Zr₃TiN₄ (No. 139); r2SCAN; volume of the conventional unit cell: 184.1 Å³; number of atoms in the cell: 16
KLaSiS4 (P21); r2SCAN; unit cell volume (14 atoms): 368.2 Å³; volume per atom: 26.30 Å³
ScAlAs2 (I41/amd); PBEsol; cell volume (Z = 4): 307.7 Å³
AlIn₂GaO₆ (No. 146); vdW-DF; volume of the unit cell (hexagonal axes): 352.2 Å³; number of formula units Z: 3
SnGeBiSb₃Te₈ (No. 8); PBE+D3(BJ); volume of the conventional unit cell (Z = 2): 878.2 Å³; volume per atom: 31.36 Å³
K₄Sr₄PtTi₃Ru₄O₂₄ (No. 215); r2SCAN; unit cell volume: 478.4 Å³; number of formula units Z: 1
Ba₂HfS₂Se₂ (No. 139); HSE06; cell volume (Z = 2): 403.6 Å³
Y₃FeAl₃Ge₂ (No. 189); r2SCAN; conventional cell volume: 175.5 Å³; number of formula units Z: 1; volume per atom: 19.50 Å³
InGaN₂ (No. 115); r2SCAN; conventional cell volume (4 atoms): 53.67 Å³
CoPdSi2 (P21); PBEsol; unit cell volume: 97.34 Å³; number of formula units Z: 2; volume per atom: 12.17 Å³
Sn₃TeSe₃ (No. 11); LDA; unit cell volume (Z = 2): 398.7 Å³
Nb₅Cu₄Si₄ (No. 87); LDA; conventional cell volume: 358.5 Å³; number of atoms in the cell: 26
D88 Zr₅Si₃; rVV10; volume of the conventional unit cell (Z = 2): 312.6 Å³
Ag₂FeSnS₄ (No. 121); r2SCAN; cell volume (Z = 2): 365.8 Å³
LaPd5 (P6/mmm); WC; cell volume (6 atoms): 108.6 Å³
Na₃Co₃TeO₈ (No. 12); PBE+U; cell volume V: 365.7 Å³; number of formula units Z: 2